compound & space group & method & unit cell volume (Z = 1) [Å³] \\
\hline
CrVZrN3 & P3m1 & SevenNet-0 (machine-learned potential) & 59.83 \\